formula	space group	system	method	result
LuTaN2O	#46	constrained to the LaTaN2O lattice	HSE06 hybrid DFT	computed direct band gap 2.720 eV
Sc2InAl2N5	#160	-	DFT (PBEsol)	computed direct band gap 1.645 eV
C6H8I4Hg2N2	#2	external pressure of 2 GPa	HSE06+D3	computed direct band gap 2.976 eV
Ba3PSb	#59	-	DD-r2SCANH	computed direct band gap 1.286 eV; median optical excitation energy 3.758 eV